Calculated properties

We ran the study of a defect in HSE06 (with r2SCAN+rVV10's lattice and size correction) on Cu vacancy in I-Cu2MoS4 (space group I-42m) and found that its defect acceptor ionization energy EA − EV calculated with HSE06 is 0.33 eV and its depth of the deepest CTL from the closest band edge (HSE06 hybrid functional) is 0.33 eV. We ran the study of a defect in HSE06 (with r2SCAN's lattice and size correction) on Ge on Lu's site in Lu3TaO7 (space group C2221) and found that its defect acceptor ionization energy EA − EV calculated with HSE06 is 3.20 eV, its depth of the deepest CTL from the closest band edge (HSE06 hybrid functional) is 1.92 eV and its HSE06 depth of the Ge donor level below the CBM is 1.92 eV.